Simulation summary

At the r2SCAN level, the (010) surface of NiPuC2 (space group Amm2, orthorhombic) (4.5 Å film) shows a surface energy γ of 1.88 J/m^2.